Calculated properties

rhombohedral Co1 Fe1 O3 (R3c) / PBE+U / unit cell volume (hexagonal axes): 287.4 Å³ / number of atoms in the cell: 30 / volume per atom: 9.580 Å³
CdI2-type NiTe<sub>2</sub> / r²SCAN / unit cell volume: 70.17 Å³ / number of formula units Z: 1
cubic Cl6 Cs2 Na1 Pb1 (Fm-3m) / r²SCAN+rVV10 / unit cell volume (Z = 4): 1231 Å³
tetragonal Ba1 Ge2 Rh2 (I4/mmm) / r²SCAN+SOC / unit cell volume (Z = 2): 213.7 Å³
trigonal S1 Se3 Ta1 W1 (P3m1) / optB88-vdW / unit cell volume: 127.9 Å³ / number of formula units Z: 1
monoclinic Ca4 Pd3 Pt1 Zn2 (C2) / HSE06 / unit cell volume: 431.9 Å³ / number of atoms in the cell: 20 / volume per atom: 21.59 Å³
cubic Al1 Mn1 (Pm-3m) / PBEsol / unit cell volume: 24.75 Å³ / number of atoms in the cell: 2 / volume per atom: 12.37 Å³
orthorhombic Lu1 Nd2 Ni3 Si6 (Cmmm) / PBE / unit cell volume: 822.2 Å³ / number of formula units Z: 4 / volume per atom: 17.13 Å³
monoclinic Mn2 O9 W2 (C2/c) / r²SCAN / unit cell volume: 590.2 Å³ / number of atoms in the cell: 52
cubic Gd1 In1 Li2 (Fm-3m) / PET-OMat-S (machine-learned potential) / unit cell volume: 331.2 Å³ / number of atoms in the cell: 16
SnBiS (C2/m) / r²SCAN+rVV10 / unit cell volume: 361.6 Å³ / number of formula units Z: 4 / volume per atom: 30.14 Å³
α-Mg<sub>2</sub>C<sub>3</sub> / r²SCAN / unit cell volume: 125.3 Å³ / number of atoms in the cell: 10
orthorhombic As1 Ce1 Rh1 (Pnma) / optB86b-vdW / unit cell volume: 237.0 Å³ / number of formula units Z: 4
orthorhombic Al1 Ge4 (Pmma) / r²SCAN / unit cell volume (Z = 8): 864.0 Å³
orthorhombic Al1 Ba1 Ge1 Sr1 (Amm2) / MS-B86bl / unit cell volume: 273.9 Å³ / number of atoms in the cell: 8 / volume per atom: 34.24 Å³
rhombohedral C1 Ge5 Pb1 Si4 Sn1 (R3) / r²SCAN / unit cell volume (hexagonal axes, Z = 3): 770.5 Å³ / volume per atom: 21.40 Å³
Cd(BF4)Br (C2/m) / r²SCAN+rVV10 / unit cell volume (Z = 4): 449.7 Å³
Ca4BiS2Br (I4/mmm) / MACE-MPA-0 (machine-learned potential) / unit cell volume: 443.9 Å³ / number of formula units Z: 2
rhombohedral Na1 O2 Tl1 (R-3m) / r²SCAN / unit cell volume (hexagonal axes, 12 atoms): 161.2 Å³
monoclinic Al1 Br2 Li1 Se1 (Cc) / r²SCAN / unit cell volume (Z = 4): 548.6 Å³ / volume per atom: 27.43 Å³
trigonal Ga2 Ge2 Te5 (P-3m1) / rVV10 / unit cell volume: 257.0 Å³ / number of formula units Z: 1
Ca2CuAl2Si3 (P3m1) / r²SCAN / unit cell volume (8 atoms): 165.9 Å³
LaNiCu2 (R3m) / PET-OMat-S (machine-learned potential) / unit cell volume (hexagonal axes): 217.9 Å³ / number of formula units Z: 3
Zn3LaAl8 (P3m1) / PBEsol / unit cell volume (Z = 1): 222.1 Å³
trigonal C4 Mo2 Si1 Zr1 (P3m1) / optB86b-vdW / unit cell volume (8 atoms): 103.0 Å³
rock-salt MoN / optB88-vdW / unit cell volume (8 atoms): 83.12 Å³
tetragonal La1 Pd2 Zr1 (P4/mmm) / r²SCAN / unit cell volume: 86.20 Å³ / number of formula units Z: 1
tetragonal Cs2 F4 Sr1 (I4/mmm) / r²SCAN0 / unit cell volume (Z = 2): 331.4 Å³
CsOH (Cmc21) / revPBE / unit cell volume (Z = 4): 363.4 Å³ / volume per atom: 30.28 Å³
Sn2Ge4Si3C3 (Cm) / PBEsol / unit cell volume (24 atoms): 426.3 Å³ / volume per atom: 17.76 Å³
tetragonal B1 F4 Li1 (P4/n) / r²SCAN+rVV10 / unit cell volume: 144.1 Å³ / number of formula units Z: 2
orthorhombic Cs1 F9 Pu3 (Amm2) / r²SCAN / unit cell volume: 578.0 Å³ / number of atoms in the cell: 26